{"formula": "monoclinic hafnium dioxide", "sg": "C2/m", "xc": "r2SCAN shifted to the HSE06 gap", "lowest photon energy with direct absorption coefficient α_dir ≥ 1 μm⁻¹ [eV]": 6.90, "calculated absorption onset energy minus bandgap [eV]": 0.31, "lowest photon energy with direct absorption coefficient α_dir ≥ 10 μm⁻¹ [eV]": 6.98, "direct optical absorption coefficient α at λ = 589 nm [per μm]": 0.00, "limiting efficiency of a 0.5-micrometre-thick solar cell based on the direct absorption spectrum [%]": 0.0}